Simulation summary

We ran r2SCAN+rVV10 on Tl₂Hg₂PdCl₈ in C2/m and found that its vibrational entropy (50 K) is 140 J/(mol K), its vibrational entropy (100 K) is 281 J/(mol K), its vibrational entropy (200 K) is 467 J/(mol K), its vibrational entropy (298 K) is 588 J/(mol K), its vibrational entropy (600 K) is 807 J/(mol K) and its vibrational entropy (1000 K) is 972 J/(mol K).

When Na₄HgAs₂ in R-3m is calculated with r2SCAN+rVV10, the vibrational entropy (50 K) is 46.2 J/(mol K), the vibrational entropy (100 K) is 116.9 J/(mol K), the vibrational entropy (200 K) is 219.1 J/(mol K), the vibrational entropy (298 K) is 284.9 J/(mol K), the vibrational entropy (600 K) is 403.9 J/(mol K) and the vibrational entropy (1000 K) is 492.8 J/(mol K).